Computed values

At the derived from displacements and Berry phases for the dielectric response (r2SCAN+U) level, FeTa2O6 (space group P42/mnm) shows a lowest polar phonon frequency of 125 1/cm.